formula; space group; method; result
Tl2In2Br5Cl; P1; r2SCAN meta-GGA; "unit cell volume (10 atoms) 357.7 Å³; volume per atom 35.77 Å³"
α-Ga4GeO8; C2/m; DFT (PBEsol); "unit cell volume (26 atoms) 284.2 Å³; volume per atom 10.93 Å³"